DFT (r2SCAN) gives FrYB4H16 (I41/a) a V_zz(Fr) of -6.45 ×10²¹ V/m², a η of the EFG at Fr of 0.00, a V_zz(Y) of 1.90 ×10²¹ V/m², a η of the EFG at Y of 0.00, a V_zz(B) of -0.74 ×10²¹ V/m² and a η of the EFG at B of 0.19.
DFT (r2SCAN) gives Au3Ag2La4 (C2/m) a V_zz(Ag) of 5.96 ×10²¹ V/m² and a η of the EFG at Ag of 0.54.